PBEsol, with HSE06's band energies predicts that Zn2Al2S5 (C2) (carriers: electrons) has an electron mobility from full matrix elements, along the best axis of 150 cm²/(V s), a weighted electron mobility, the mobility times the density-of-states mass to the power 3/2 of 44 cm²/(V s), a momentum relaxation time of electrons of 28 fs, a size of the Seebeck coefficient with 10¹⁸ electrons per cm³, by that model of 390 μV/K, an acoustic phonons' share of the electrons' resistance, to the nearest 5% of 5 % and an electrons' density-of-states mass on HSE06's bands of 0.47 mₑ.